Q: What does r2SCAN+rVV10 shifted to the HSE06 gap give for orthorhombic Fr2Ni3Se4 (Fmmm)?
A: The zero-frequency electronic refractive index is 2.52, the ε_inf is 6.35, the refractive index at 589 nm is 2.84, the long-wavelength Δn is 0.178, the refractive-index anisotropy at 589 nm is 0.195 and the threshold energy for direct absorption of 1 per micrometer is 2.45 eV.

Q: What does r2SCAN with HSE06 band edges give for a substitutional potassium impurity at the hafnium site in polar orthorhombic HfO2 (Pca2_1)?
A: The ε(2−/3−) − Ev is 1.78 eV and the Ec − ε(2−/3−) is 4.30 eV.

Q: What does r2SCAN+rVV10 give for KTl3In2Cl6 (C2/m)?
A: The energy spacing of the two uppermost valence bands is 0.24 eV.

Task: estimate the r²SCAN result for hexagonal ZrAl2 (P6_3/mmc).
Answer: plasma frequency 1.70 eV, root mean square (RMS) electron velocity on the Fermi surface 2.81 ×10⁵ m/s, product of electrical resistivity ρ and carrier mean free path λ 54.7 ×10⁻¹⁶ Ω m², lowest Drude plasma frequency 1.59 eV, ωp,max 1.90 eV and ρλ along the most favorable axis 45.6 ×10⁻¹⁶ Ω m²

Task: estimate the r2SCAN with spin–orbit coupling result for Ba2Cu2SeSF2 (P4mm).
Answer: valence-band spin splitting Δv 0.00 meV and magnitude of the conduction-band spin splitting 0.00 meV

Task: estimate the r²SCAN result for rhombohedral ordered Sr0.75Ca0.25Ir2 (R3m).
Answer: N(EF) with SOC 0.95 per eV per atom

Q: What does r2SCAN with HSE06 band edges give for a substitutional aluminum impurity at the titanium site in rhombohedral BaTiF6 (R-3m) (remark: further charges may be stable)?
A: The unpaired electron number in the q = 0 state is 1 and the unpaired electron number in the q = -1 state is 0.00.

Q: What does r²SCAN give for orthorhombic La4Al3Si (Pmm2)?
A: The stiffness matrix element C44 is 26.8 GPa, the stiffness matrix element C55 is 14.1 GPa and the stiffness matrix element C66 is 50.0 GPa.

Task: estimate the r²SCAN result for Ca6AuZn (I4/mmm).
Answer: ratio of bulk to shear moduli (K/G) 1.74, longitudinal wave speed cL 3.80 km/s, S-wave velocity VS 2.17 km/s, mean sound speed 2.41 km/s, Debye characteristic temperature 224 K and minimum lattice thermal conductivity 0.44 W/mK

Task: estimate the r²SCAN result for tetragonal CaIn5Ga (P4/mmm).
Answer: In 5s electron count per atom (filled states) 1.3, normalized first moment of the occupied In 5s projected density of states about EF -4.99 eV, In 5p electron count per atom (filled states) 1.9, normalized first moment of the occupied In 5p projected density of states about EF -3.18 eV, Ga 4s electron count per atom (filled states) 1.1 and normalized first moment of the occupied Ga 4s projected density of states about EF -6.47 eV

Task: estimate the r²SCAN result for CaNi4B (P6/mmm).
Answer: E_form -0.3 eV per atom

Task: estimate the HSE06 result for a substitutional nitrogen impurity at the oxygen site in tetragonal HoAsO4 (I4_1/amd) (remark: 4f levels left out).
Answer: ε(3+/2+) − Ev 0.29 eV, Ec − ε(3+/2+) 5.78 eV, ε(2+/+) − Ev 1.12 eV, Ec − ε(2+/+) 4.95 eV, ε(+/0) − Ev 1.48 eV and Ec − ε(+/0) 4.59 eV

Task: estimate the r²SCAN result for orthorhombic FeCoAlSi (Pmmm) (remark: metallic, and in good metals electrons carry most of the heat).
Answer: ratio of bulk to shear moduli (K/G) 1.46, longitudinal wave speed cL 8.14 km/s, S-wave velocity VS 4.88 km/s, mean sound speed 5.39 km/s, Debye characteristic temperature 730 K and minimum lattice thermal conductivity 2.1 W/mK

Task: estimate the r2SCAN+rVV10 result for tetragonal BaMgSbF (P4/nmm) (absolute temperature 600 K).
Answer: cubic anharmonicity of the forces at classical thermal amplitudes as a percentage of the harmonic term 28, percentage contribution of four-phonon processes to the scattering of heat-carrying phonons 13 and 100 × κC/(κP + κC) 6

Q: What does r²SCAN give for orthorhombic ScIn2 (Pnma)?
A: The colour parameter L* is 80, the color coordinate a* is -1, the b* is 2 and the C* is 2.

Q: What does B3LYP give for AlSb (F-43m)?
A: The lattice parameter along the a axis is 6.243 Å.
Measurements on it find a = 6.136 Å (zincblende, 298 K).

Task: estimate the LDA result for monoclinic SrHOI (C2/m) (remark: doubtful: it includes the strain energy of another functional's geometry).
Answer: E_form -2.2 eV per atom

Q: What does r2SCAN with spin–orbit coupling give for electrons in pyrargyrite Ag3SbS3 (R3c) (remark: The undoped crystal's own electrons and holes change the coefficient by 10 μV/K or more up to 10¹⁸ per cm³ at 900 K, and the second set's often at heavier doping and lower temperature too. Those values hang on the gap, and on giving electrons and holes the same relaxation time. r2SCAN usually makes a gap too narrow. HSE06 gives these bands a gap of 1.44 eV)?
A: The (PF/τ)_max (300 K, abs(S) ≥ 100 μV/K) is 13 ×10¹⁰ W/(m K² s).

Q: What does HSE06 give for a substitutional titanium impurity at the aluminum site in zinc-blende AlAs (F-43m)?
A: The zero-phonon line energy E_ZPL for capture of an electron by the defect with charge +1 is 1.38 eV, the relaxation energy for electron capture in charge state +1 is 0.19 eV, the mean phonon energy Eph for capture of an electron by the +1 charge state is 38 meV, the lower bound on the HR factor for electron capture at charge +1 is 4.9, the classical electron capture barrier ΔEb (initial charge +1) is 1.91 eV and the emission maximum assuming radiative electron capture by a center of charge +1 is 1.19 eV.

Q: What does HLE17 give for CsKIn2F6 (R3) (+2.4% biaxial strain in the (10-10) plane) (remark: doubtful)?
A: The harmonic mean of the directional hole effective masses is 2.705 m_e.

Task: estimate the r2SCAN+rVV10 result for triclinic C14H12N2O (P-1).
Answer: nearest-neighbour C–H distance 1.08 Å, nearest-neighbour C–N distance 1.29 Å, nearest-neighbour C–O distance 1.36 Å and C–C nearest-neighbor distance 1.37 Å

Task: estimate the r2SCAN with spin–orbit coupling result for monoclinic Hg3SbI3 (Pm).
Answer: valence-band spin splitting Δv 9 meV, valence-band spin-splitting constant 0.92 eV Å, magnitude of the conduction-band spin splitting 25 meV and SOC-induced spin-splitting parameter α (conduction band) 0.89 eV Å

Q: What does r²SCAN give for monoclinic Sc3SbSe2 (C2/c)?
A: The ε2 at 0.5 eV excluding the intraband (Drude) term is 23, the ε2 at 0.75 eV excluding the intraband (Drude) term is 6.5, the ε2 at 1 eV excluding the intraband (Drude) term is 3.5, the ε2 at 1.25 eV excluding the intraband (Drude) term is 3.2, the ε2 at 1.5 eV excluding the intraband (Drude) term is 4.1 and the ε2 at 2 eV excluding the intraband (Drude) term is 5.9.

Task: estimate the r2SCAN+rVV10 result for Fm-3m Co(111) on P63/mmc BaAgSb(0001) (remark: this method failed a lab check: work of separation).
Answer: interfacial work of separation 0.883 J m-2

Task: estimate the r2SCAN+rVV10 result for orthorhombic Ba2YInSe5 (Cmc2_1) (absolute temperature 600 K).
Answer: median free path ℓ of the phonons that carry heat 11 nm, median group speed of heat-conducting phonon modes 1.7 km/s and median τph (heat carriers) 5.9 ps

Task: estimate the AM05 result for Ru2Co3Si10 (R-3m) (at 10 GPa).
Answer: V/N 13 Å^3/atom

Task: estimate the r²SCAN result for CuNbS3 (Pnma).
Answer: stiffness matrix element C44 20.4 GPa, stiffness matrix element C55 33.5 GPa and stiffness matrix element C66 22.4 GPa

Task: estimate the r2SCAN with HSE06 band edges result for a calcium vacancy in monoclinic Ca5Si2N6 (C2/m) (Wyckoff position 4h (0, 0.24, 0.5)).
Answer: unpaired electron number in the q = -1 state 1 and unpaired electron number in the q = -2 state 0.00

Q: What does r²SCAN give for tetragonal FeCoRh6 (P4/mmm)?
A: The G is 119 GPa, the elastic modulus is 309 GPa, the Poisson's ratio (μ) is 0.29, the mass per unit volume is 11.3 g/cm^3, the incompressibility K is 248 GPa and the AU is 0.91.

Task: estimate the HSE06 result for aluminum on the lanthanum site in a-O-La-Al (20 at.% La and 20 at.% Al, balance O) (mean of the individual site values) (remark: this method failed its lab check; a learned potential made the glass; the carrier often lies away from the defect).
Answer: ε(+/0) − Ev 0.93 eV, Ec − ε(+/0) 4.34 eV, ε(0/−) − Ev 4.89 eV and Ec − ε(0/−) 0.38 eV

Task: estimate the r2SCAN with HSE06 band edges result for a crystalline WZrC2 gate electrode on amorphous ZrO2, with 2 interfacial O atoms per nm² (remark: a learned potential made the glass; doubtful).
Answer: barrier height ΦBp 3.337 eV

Task: estimate the r2SCAN+rVV10 result for monoclinic Hg2Ta3Se6 (Pc).
Answer: E_form -0.8 eV per atom